Simulation summary

1. 67HfO$_{2}$·33SrO glass: r2SCAN+rVV10 (remark: a learned potential made the glass) mass density 7.69 g cm⁻³
2. PtRu$_{3}$Y$_{2}$ [R$\bar{3}$m]: SevenNet-0 (machine-learned potential) lowest optical phonon frequency at Γ (imaginary shown as negative) 56.61 1/cm